{"compound": "Hf5Os4Ta", "space_group": "P4/mmm", "system": "compare: mixture", "method": "LDA against the same mixture relaxed again", "LDA decomposition energy (compound minus competing-phase mixture) [meV/atom]": 25}